First-principles data

DFT-PBEsol run on Sc3GaN (Pm-3m) finished: B_0 = 120 GPa
r²SCAN+rVV10 run on SrAu5Zn (No. 119) (remark: doubtful: it includes the strain energy of another functional's geometry) finished: heat of formation = -0.4 eV/atom
DFT-r2SCAN run on Ni3Zn2Al (P4/mmm) finished: C11 = 215 GPa, C12 = 134 GPa, C13 = 167 GPa, C33 = 174 GPa, C44 = 128 GPa, C66 = 103 GPa
DFT-r2SCAN run on a-O0.6667Sn0.3333, Si dopant on a Sn site (SiSn), ⟨…⟩ over sites (remark: the same calculation in HSE06 failed its lab check; a learned potential made the glass) finished: donor level (1+/0) above E_v = 0.12 eV
r²SCAN+U run on Mg6Ni3Fe2O12 (No. 5) finished: site magnetic moment (max.) = 4.01 Bohr magnetons, saturation magnetisation μ_0M_s = 0.42 T, energy of the lowest non-ferromagnetic order relative to the ferromagnetic state = -55 meV per magnetic atom
r²SCAN+rVV10 run on R-3m B6As(10-11) on Imma Zn2SnO4(100) [spinel (110)] finished: W_sep = 2.25 J m-2, shortest interfacial contact distance = 1.43 Å, interface dipole Δ = 0.966 eV
r²SCAN+rVV10 run on K2CaHgCl6 (No. 146) finished: mean atoms-in-molecules (AIM) charge on K = 0.88 e, mean atoms-in-molecules (AIM) charge on Ca = 1.59 e, mean atoms-in-molecules (AIM) charge on Hg = 0.99 e, mean atoms-in-molecules (AIM) charge on Cl = -0.72 e
DFT-PBEsol run on MgZrPdAg (No. 216) finished: B_0 = 119 GPa
DFT-r2SCAN run on YMgPt2Ga4 (Amm2) finished: mean atoms-in-molecules (AIM) charge on Y = 1.73 e, mean atoms-in-molecules (AIM) charge on Mg = 1.61 e, mean atoms-in-molecules (AIM) charge on Pt = -1.78 e, mean atoms-in-molecules (AIM) charge on Ga = 0.06 e
HISS run on BaAu2Si (P63/mmc), on the lattice of BaNi2Si finished: calculated E_g = 0.0 eV
DFT-r2SCAN run on BaZn2P2 (No. 139) finished: average on-site force constant of Ba = 45 N/m, average on-site force constant of Zn = 81 N/m, average on-site force constant of P = 113 N/m
DFT-r2SCAN run on La7Zn3 (No. 12) finished: heat of formation = -0.2 eV/atom
DFT-r2SCAN run on Au/InP junction, Au(001) on InP(001), with Se_P at the interface, 1.43·10¹⁴ at./cm² (remark: the Fermi level reaches a band edge; a lone dopant may differ; an idealized interface; this method failed its lab check on Si and Ge) finished: ΔSBH for electrons (doped − undoped) = -0.31 eV
r²SCAN+U+rVV10 run on (H3O)Fe(H5O2)F5·2H2O (Pc) finished: heat of formation = -1.5 eV/atom
DFT-HSE06 run on ordered Hf0.5Zr0.5O2 (No. 7), Sr–Sr defect pair (SrHf–SrHf), long-range-ordered alloy (remark: the host may rearrange around Sr_Hf–Sr_Hf(0)) finished: net spin moment at charge 0 = 0 Bohr magnetons
r²SCAN+SOC run on silver(I) selenite (No. 14), free carriers (electrons) finished: S (300 K, doping 1e+18 cm⁻³) = -485 uV/K, S (300 K, doping 1e+19 cm⁻³) = -290 uV/K, S (300 K, doping 1e+20 cm⁻³) = -118 uV/K
r²SCAN with HSE06 band edges run on Ba(NO3)Cl (No. 62), O vacancy (VO), crystallographic site 8d, x/a = 0.07, y/b = 0.55, z/c = 0.35 (remark: further charges may be stable) finished: double donor level (2+/1+) above E_v = 0.44 eV, double donor level (2+/1+) below E_c = 4.46 eV, donor level (1+/0) above E_v = 1.30 eV, donor level (1+/0) below E_c = 3.59 eV
r²SCAN+U run on CsTlNpF6 (P312) finished: F-site V_zz = 2.78 ×10²¹ V/m², EFG asymmetry parameter η at the F site = 0.47
r²SCAN+rVV10 run on Ca2InBi2 (No. 194) finished: NN In–Bi separation = 2.97 Å, NN Ca–Bi separation = 3.27 Å
DFT-r2SCAN run on La3Pd4Al4 (I-43m) finished: calculated E_g = 0.0 eV
DFT-r2SCAN run on YTi4Ru5 (No. 123) finished: mean atoms-in-molecules (AIM) charge on Y = 1.44 e, mean atoms-in-molecules (AIM) charge on Ti = 1.45 e, mean atoms-in-molecules (AIM) charge on Ru = -1.45 e
DFT-r2SCAN run on SrAu9Sn2 (No. 166) finished: imaginary part of the dielectric constant due to interband transitions at 3 eV = 11, imaginary part of the dielectric constant due to interband transitions at 5 eV = 5.1
r²SCAN+SOC run on sulvanite Cu3VS4 (remark: The undoped crystal's own electrons and holes change the coefficient by 10 μV/K or more up to 10¹⁸ per cm³ at 900 K, and the second set's often at heavier doping and lower temperature too. Those values hang on the gap, and on giving electrons and holes the same relaxation time. r2SCAN usually makes a gap too narrow. HSE06 gives these bands a gap of 2.01 eV) finished: intrinsic Seebeck coefficient at 600 K with DOS scattering = 894 uV/K, intrinsic Seebeck coefficient at 900 K with DOS scattering = 633 uV/K
MVS run on Rb2Cu2ZrS4 (No. 12), (010)-oriented surface, slab thickness = 7.6 Å finished: surface ionization potential = 4.3 eV
r²SCAN+U run on NaAgPuI6 (No. 149) finished: magnitude of the spin contribution to the plutonium magnetic moment in the presence of SOC = 4.18 Bohr magnetons
DFT-r2SCAN run on ordered ScHf1.5Zr0.5N3 (No. 12) finished: C11 = 493 GPa, C12 = 127 GPa, C13 = 142 GPa, C22 = 492 GPa, C23 = 143 GPa, C33 = 471 GPa
DFT-r2SCAN run on BaPd2Ag3 (No. 191) finished: NN Pd–Ag separation = 2.79 Å, NN Ba–Pd separation = 3.27 Å
DFT-r2SCAN run on VWAs8 (No. 5) finished: volume per atom = 20 A^3/atom
PET-MAD-S 1.6 (machine-learned potential) run on ordered Rb0.5K0.5BiF4 (No. 12) finished: lowest ω_opt(Γ) (< 0 if imaginary) = 41.06 cm⁻¹
r²SCAN+rVV10 and r²SCAN run on KSbS2 (No. 15) finished: frequency of the most intense IR-active phonon = 136 cm⁻¹, I_IR of the strongest band = 808 km/mol, ΣI_IR = 1428 km/mol, maximum polar-mode LO frequency ω_LO = 346 cm⁻¹
DFT-PBEsol run on scheelite-type LuVO4 (I41/a), +0.5% biaxial strain in the (110) plane finished: lowest ω_opt(Γ) (< 0 if imaginary) = 109.2 cm⁻¹, ε_∞ (isotropic average) = 5.316, mean long-wavelength refractive index = 2.306
r²SCAN+rVV10 run on Cs3Rb2AuBi2 (No. 166) finished: calculated E_g = 1.0 eV